Li5Mn3O8 (space group No. 12) was studied in r²SCAN+U (remark: the magnetic order is undecided), where its total spin moment equals 10.00 μB per formula unit. InCr2BS6 (space group No. 2) was studied in r²SCAN+rVV10, where its net moment equals 0.00 μB per formula unit. Ti2MnCo (space group No. 123) was studied in GGA-PBE, where its net magnetic moment equals 0.18 μB/formula unit. Within DFT-LDA, ZrFe6SiGe5 (space group No. 187) (remark: another spin order may be lower) is found to have a magnetic moment per formula unit of 6.87 μB. Within r²SCAN+rVV10, Ta4VWRu2 (space group No. 139) is found to have a net moment of 0.30 μB/formula unit. Within r²SCAN, ZnCr4Se8 (space group F-43m) is found to have a net moment of 10.0 μB per formula unit. Within r²SCAN, Mn4SnSe2 (space group No. 139) is found to have a total magnetic moment per formula unit of 0.00 μB. Within GGA-PBE, NiPt(BO3)2 (space group No. 148) is found to have a magnetic moment of 0.00 μB per formula unit. Within r²SCANh, CoC2N2S2 (space group No. 12) (remark: other calculations of this phase find no net moment) is found to have a total magnetic moment of 1.00 μB per formula unit. Within r²SCAN+rVV10, BaNiN (space group No. 62) is found to have a net moment per formula unit of 0.00 μB. CoNi3Si8 (space group Pm-3m) was studied in r²SCAN, where its net magnetic moment equals 0.00 μB per formula unit. Within BLYP, L12 Pd3Fe (space group Pm-3m) is found to have a total magnetic moment per formula unit of 4.31 μB. ZrSiTe (space group P4/nmm) was studied in r²SCAN, where its total spin moment equals 0.00 μB/formula unit. Within DFT-LDA, MnCo2 (space group Fmmm) (remark: another spin order may be lower) is found to have a total spin moment per formula unit of 4.85 μB. LiCu2InS4 (space group No. 82) was studied in r²SCAN+rVV10 (remark: the magnetic order is undecided), where its total magnetic moment equals 0.69 μB per formula unit. Mn5CuAl6 (space group No. 65) was studied in r²SCAN, where its magnetic moment equals 2.83 μB per formula unit. TaMnPd6 (space group No. 123) was studied in PBEsol+SOC, where its magnetic moment equals 4.51 μB/formula unit. Hf11Ge5O32 (space group No. 81) was studied in HSE, where its total spin moment equals 0.00 μB/formula unit. Within GGA-PBEsol, IrCo (space group No. 166) is found to have a magnetic moment per formula unit of 0.00 μB. MnAlSi (space group No. 129) was studied in r²SCAN, where its magnetic moment equals 1.85 μB per formula unit. Within r²SCAN+rVV10, NaAg3I4 (space group No. 215) is found to have a total magnetic moment per formula unit of 0.00 μB. Zn3N2 (space group No. 206) was studied in OFR2, where its net moment equals 0.00 μB/formula unit. Sr2ZnSi (space group No. 11) was studied in r²SCAN, where its net magnetic moment equals 0.00 μB/formula unit. Within r²SCAN+U, K7Mo3O13 (space group No. 2) (remark: the magnetic order is undecided) is found to have a total magnetic moment of 1.00 μB per formula unit. W5Co (space group No. 65) was studied in HSE12 (remark: another spin order may be lower), where its net moment equals 2.54 μB per formula unit. Y12Mn5C15 (space group No. 189) was studied in r²SCAN, where its net magnetic moment equals 2.44 μB per formula unit. Y3InN4 (space group Pm-3m) was studied in r²SCAN, where its magnetic moment equals 0.00 μB/formula unit. Within HSE, BaAg2CuF8 (space group I-4) is found to have a magnetic moment of 0.98 μB per formula unit. Within r²SCAN+rVV10, cubic MgO2 is found to have a magnetic moment of 0.00 μB per formula unit. SrMnRhAs2 (space group No. 22) was studied in WC, where its magnetic moment per formula unit equals 0.00 μB. Within r²SCAN, Ca5Ni3 (space group C2/m) is found to have a net magnetic moment of 0.00 μB per formula unit. Within N12, Gd2AgZn (space group No. 123) (remark: another spin order may be lower) is found to have a net magnetic moment of 13.65 μB per formula unit.